Computed values

ZnCaBa (space group P4/nmm) by r2SCAN+rVV10 → reflectivity at 450 nm 52 %, reflectivity at 550 nm 66 %, reflectivity at 633 nm 68 %, reflectivity at 650 nm 68 %
Ba4MgZn (space group P4/mmm) by r2SCAN → reflectivity at 450 nm 43 %, reflectivity at 550 nm 49 %, reflectivity at 633 nm 55 %, reflectivity at 650 nm 57 %